{"formula": "La₂O₃S₂Ti", "sg": "Cm", "xc": "G0W0 with the Bethe-Salpeter equation (from r2SCAN)", "remark": "estimated for the indirect exciton, with the direct one at 3.16 eV", "calculated optical gap by G0W0 and the Bethe-Salpeter equation [eV]": 3.01}
{"formula": "Na2BO2(OH)", "sg": "Pnma", "xc": "G0W0 with the Bethe-Salpeter equation (from r2SCAN)", "calculated optical gap by G0W0 and the Bethe-Salpeter equation [eV]": 6.55, "energy of the lowest direct exciton by G0W0 and the Bethe-Salpeter equation [eV]": 6.55, "calculated binding energy of the exciton that the optical gap counts [eV]": 1.08}
{"formula": "orthorhombic CaO₃Ti", "sg": "Pnma", "xc": "G0W0 with the Bethe-Salpeter equation (from r2SCAN)", "calculated optical gap by G0W0 and the Bethe-Salpeter equation [eV]": 3.82, "energy of the lowest direct exciton by G0W0 and the Bethe-Salpeter equation [eV]": 3.82, "calculated binding energy of the exciton that the optical gap counts [eV]": 0.42, "measured": "band gap = 3.5 eV (approximate value)"}
{"formula": "antiperovskite Mg₃NP", "xc": "G0W0 with the Wannier-Mott model (from r2SCAN)", "remark": "with the Wannier-Mott model standing in for that equation", "calculated optical gap by G0W0 and the Bethe-Salpeter equation [eV]": 2.82}